First-principles data

In5Ga2Bi5 in C2/m was studied in r2SCAN+rVV10, where its reflection dip wavelength λ_dip equals 440 nm and its reflectivity at the dip wavelength equals 69 %.

Within DFT (r2SCAN), tetragonal WPt₉In₂ in P4/mmm, No. 123 is found to have a formation energy of -0.40 eV per atom.